Simulation summary

| Compound | Symmetry | Theory | E_hull [meV/atom] | Crystal binding energy relative to isolated atoms [eV atom⁻¹] | Density of states at the Fermi level [per eV per atom] | γ_bare [mJ/(mol K²)] | Mass per unit volume [g/cm3] | Spin-orbit-corrected formation energy per atom [eV atom⁻¹] |
|---|---|---|---|---|---|---|---|---|
| TiPtSi | Pnma | r2SCAN | 0.0 | 6.08 | 0.14 | 1.02 | 10.17 | -1.060 |
| Ti2BiSe (titanium bismuth selenide) | P21/c, #14 | r2SCAN | 42 | 4.26 | 0.25 | 2.36 | 7.73 | -0.704 |